Simulation summary

- Y2ZrN3 (space group P-3m1): PET-MAD corrected by r2SCAN, by thermodynamic integration enthalpy of fusion from a DFT-corrected potential 308.4 kJ/mol, solid-to-liquid volume change predicted by a DFT-corrected ML potential 21.8 %, melting temperature 3214 K